r²SCAN run on Sc₄Sn₂CN [#164] finished: EFG tensor eigenvalue Vzz for Sn = -34.9 ×10²¹ V/m², asymmetry parameter of the electric field gradient at Sn = 0.00, EFG tensor eigenvalue Vzz for C = 0.58 ×10²¹ V/m², asymmetry parameter of the electric field gradient at C = 0.00, EFG tensor eigenvalue Vzz for N = 0.02 ×10²¹ V/m²
r²SCAN run on TiTaCo₂Ir₂Zn₂ [#115] finished: ρλ product along the least favorable axis = 19.6 ×10⁻¹⁶ Ω m²
PBEsol+D3(BJ) run on BaSi2 [R-3m] finished: N(E) within ~0.4 eV of EF = 0.360 states/eV per atom
r²SCAN run on Fe₂₂ZnC₆ [#225] finished: saturation magnetisation μ_0M_s = 2.13 T, spin polarization at the Fermi level = -56 %